Calculated properties

When barium manganese niobate (Ba3MnNb2O9) in P-3m1 is calculated with r²SCAN+U, the linear thermal expansion coefficient α_a at room temperature is 10.3 ppm/°C, the thermal expansion coefficient along the b axis at room temperature is 10.3 ppm/°C and the α_c(300 K) is 9.2 ppm/°C.